| crystal | symmetry | theory | density of states at the Fermi energy [per eV per atom] |
|---|---|---|---|
| La11Mg9Ag4 | Cmmm | r2SCAN | 0.91 |